[DFT-HSE06] PbS (space group Amm2): unit-cell volume = 390.4 Å³, number of atoms in the cell = 12
[r2SCANh] BaHfSe3 (space group Pnma): volume of the conventional unit cell = 551.4 Å³, number of atoms in the cell = 20, volume per atom = 27.57 Å³
[DFT-PBEsol] Y2ScRu9 (space group R-3m): cell volume (hexagonal axes, 36 atoms) = 593.4 Å³
[PET-MAD-S 1.6+D3(BJ) (machine-learned potential)] CdFrP (space group P4/nmm, No. 129): cell volume V = 185.3 Å³, number of atoms in the cell = 6
[DFT-r2SCAN] Lu₄PbRbTe₄ (space group P6₃/mmc, No. 194): cell volume V (Z = 2) = 631.2 Å³
[PET-OMAD-S (machine-learned potential)] SnZnAgTi (space group P4mm, No. 99): conventional cell volume (4 atoms) = 69.22 Å³, volume per atom = 17.30 Å³
[r2SCAN+rVV10] K2Cu7Te6 (space group R32): unit cell volume (hexagonal axes, 45 atoms) = 1145 Å³, volume per atom = 25.45 Å³
[r2SCAN+rVV10] In₄Au₄Rb (space group I4/m, No. 87): unit cell volume = 446.2 Å³, number of atoms in the cell = 18
[DFT-r2SCAN] ordered BeHg₂Se₂.₅Te₀.₅ (space group P3m1, No. 156): cell volume (12 atoms) = 313.3 Å³
[DFT-PBE] MoErB₄ (space group Cmmm, No. 65): conventional cell volume = 251.0 Å³, number of atoms in the cell = 24
[PET-MAD-S 1.6 (machine-learned potential)] Nb₄CN₃ (space group P3m1, No. 156): unit cell volume = 108.1 Å³, number of formula units Z = 1, volume per atom = 13.52 Å³
[PBEsol+D3(BJ)] Sn₂In₃GeSb₃ (space group R3, No. 146): volume of the unit cell (hexagonal axes) = 693.6 Å³, number of atoms in the cell = 27, volume per atom = 25.69 Å³